Simulation summary

PBEsol+DMFT run on γ-MnS, at 4.5 gigapascals (remark: not the ground state) finished: highest long-lived on-site d-electron moment in the paramagnetic (PM) phase = 4.304 Bohr magnetons, max. instantaneous d moment = 4.368 Bohr magnetons